ScRuMoO6 in P-421m / r2SCAN / unit cell volume (Z = 2): 200.2 Å³ / volume per atom: 11.12 Å³
KAlTi2O6 in Amm2 / PBEsol / cell volume V (Z = 2): 319.6 Å³ / volume per atom: 15.98 Å³
Cs2HgClBr3 in No. 71 / r2SCAN / volume of the conventional unit cell (14 atoms): 544.2 Å³
MgAu2SiSe4 in No. 121 / HSE06 / cell volume: 397.3 Å³ / number of atoms in the cell: 16
SrRuO3 in P63mc / r2SCAN / unit-cell volume: 135.6 Å³ / number of atoms in the cell: 10 / volume per atom: 13.56 Å³
Y2CoGe4 in Amm2 / r2SCAN / volume of the unit cell (14 atoms): 268.2 Å³ / volume per atom: 19.16 Å³
CsLaS2 in R-3m / r2SCAN+rVV10 / conventional cell volume (hexagonal axes, 12 atoms): 387.6 Å³ / volume per atom: 32.30 Å³
Ti3AsN in No. 63 / r2SCAN / cell volume V (20 atoms): 264.8 Å³ / volume per atom: 13.24 Å³
spinel zinc thiochromite / MS2 / unit cell volume: 994.6 Å³ / number of atoms in the cell: 56
BaAu2BiSb in No. 11 / PET-OMat-S (machine-learned potential) / cell volume (10 atoms): 285.0 Å³
Cs4TlInSb4 in No. 62 / r2SCAN+rVV10 / unit cell volume (40 atoms): 1773 Å³
HfNb2C2 in No. 164 / r2SCAN / cell volume V (Z = 1): 67.80 Å³